Computed values

r²SCAN+rVV10 with HSE06 band edges predicts that Ir(111) in contact with ZnF2(110) (rutile structure) has an electron Schottky barrier of 2.11 eV.
r²SCAN with HSE06 band edges predicts that the ZrCo2/Si(111) metal-semiconductor junction (remark: this method failed its lab check) has an electron Schottky barrier of 0.33 eV and a hole Schottky barrier of 0.79 eV.
r²SCAN+rVV10 with HSE06 band edges gives fcc Al(100) on top of cubic KTaO3(100) (remark: this method failed a lab check: a barrier's change between two metals on one substrate) an electron Schottky barrier of -0.164 eV and a hole Schottky barrier of 3.59 eV.
r²SCAN with HSE06 band edges predicts that the Ni2Si/H-terminated diamond(111) metal-semiconductor junction (remark: this method failed its lab check) has an electron Schottky barrier of 4.81 eV and a hole Schottky barrier of 0.49 eV.
r²SCAN+rVV10 with HSE06 band edges predicts that MAX-phase Zr2InN(0001) on top of orthorhombic SrSnO3(001) (remark: this method failed a lab check: a barrier's change between two metals on one substrate) has an electron Schottky barrier of -0.420 eV and a hole Schottky barrier of 3.99 eV.
r²SCAN with HSE06 band edges predicts that Nb3Ga on 4H-SiC(000-1) (remark: this method failed its lab check) has an electron Schottky barrier of 1.32 eV and a hole Schottky barrier of 1.82 eV.
r²SCAN with HSE06 band edges gives the TiB/Si(111) metal-semiconductor junction (remark: this method failed its lab check) an electron Schottky barrier of 0.38 eV and a hole Schottky barrier of 0.73 eV.
r²SCAN with hybrid band edges gives the interface between amorphous Nb0.8Ti0.2O2.4 and single-layer WS2 (remark: a learned potential made the glass; this method failed its lab check) an electron barrier height of -0.095 eV and a hole barrier height of 3.30 eV.
r²SCAN with HSE06 band edges predicts that the HfB2/β-Ga2O3(001) metal-semiconductor junction (remark: this method failed its lab check) has an electron Schottky barrier of 0.45 eV and a hole Schottky barrier of 3.74 eV.
r²SCAN with HSE06 band edges gives CrB on GaN(000-1) (remark: this method failed its lab check) an electron Schottky barrier of 0.54 eV and a hole Schottky barrier of 2.61 eV.
r²SCAN with HSE06 band edges gives Zr3Ga2 on 3C-SiC(001) (remark: this method failed its lab check) an electron Schottky barrier of 0.61 eV and a hole Schottky barrier of 1.61 eV.
r²SCAN with hybrid band edges predicts that amorphous Ge0.6Sc0.4O1.8 on GaN (remark: a learned potential made the glass; this method failed a lab check: barrier for electrons) has an electron barrier height of 1.558 eV.
r²SCAN+rVV10 with HSE06 band edges gives cubic FeNi3(100) on top of scheelite-type ZrGeO4(001) (remark: this method failed a lab check: a barrier's change between two metals on one substrate) an electron Schottky barrier of 1.32 eV and a hole Schottky barrier of 4.50 eV.
r²SCAN with HSE06 band edges gives the Zn/Si(001) metal-semiconductor junction an electron Schottky barrier of 0.55 eV and a hole Schottky barrier of 0.56 eV. In experiments on Zn on Si, the Schottky barrier for electrons is 0.75 eV (300 K, n-type) and the Schottky barrier for holes is 0.5 eV (p-type).
HSE06 predicts that La in place of Ni at the interface of NiGe(101) on Ge(111) (1.79×10¹⁴ per cm²) (remark: another sort of site lies lower; a lone dopant may differ; an idealized interface; the same calculation in r2SCAN failed its lab check) has an n-type Schottky barrier ΦBn of 0.51 eV and a p-type SBH of 0.24 eV.
r²SCAN with HSE06 band edges predicts that the Ag/AlN(0001) metal-semiconductor junction (remark: this method failed its lab check) has an electron Schottky barrier of 1.89 eV and a hole Schottky barrier of 3.72 eV.
r²SCAN with HSE06 band edges gives the CoSi/Si(110) metal-semiconductor junction, with Y segregated at the interface (remark: this method failed its lab check) an electron Schottky barrier of 0.26 eV and a hole Schottky barrier of 0.86 eV.
r²SCAN with HSE06 band edges gives CuAl2 on β-Ga2O3(010) (remark: this method failed its lab check) an electron Schottky barrier of -0.05 eV and a hole Schottky barrier of 4.24 eV.
r²SCAN with hybrid band edges predicts that amorphous Si0.8Y0.2O1.9 on GaN (remark: a learned potential made the glass; this method failed a lab check: barrier for electrons) has an electron barrier height of 3.50 eV.
r²SCAN+rVV10 with HSE06 band edges predicts that cubic BaMoO3(110) on top of tetragonal CdSnP2(110) (remark: this method failed a lab check: a barrier's change between two metals on one substrate) has an electron Schottky barrier of -0.13 eV and a hole Schottky barrier of 1.33 eV.
r²SCAN+rVV10 with HSE06 band edges predicts that RuAl(110) in contact with ZrO2(111) (baddeleyite structure) has an electron Schottky barrier of 1.66 eV.
r²SCAN+rVV10 with HSE06 band edges gives Ru(0001) in contact with Ga2O3(010) (β-gallia structure) (remark: the interface didn't stay intact) an electron Schottky barrier of 1.12 eV.
r²SCAN+rVV10 with HSE06 band edges gives bcc Ta(100) on top of cubic Mg3NF3(100) (remark: this method failed a lab check: a barrier's change between two metals on one substrate) an electron Schottky barrier of 1.51 eV and a hole Schottky barrier of 3.97 eV.
r²SCAN with HSE06 band edges predicts that the NbNi3/SiGe(001) metal-semiconductor junction (remark: this method failed its lab check) has an electron Schottky barrier of 0.76 eV and a hole Schottky barrier of 0.28 eV.